compound & space group & functional & result \\
\hline
AgIn2Po3I & Cm & r²SCAN+rVV10 shifted to the HSE06 gap & refractive index at 589 nm for light polarized along c 3.51; refractive index n along [010] at λ = 589 nm 3.40; refractive index along a* (λ = 589 nm) 3.76 \\
BiCrAsO6 & C2 & r²SCAN+U shifted to the HSE06 gap & refractive index at 589 nm in a direction 40° from the a axis 2.54; n(589 nm) at 25° from the b axis 2.75; refractive index (589 nm, 33° from c) 3.63 \\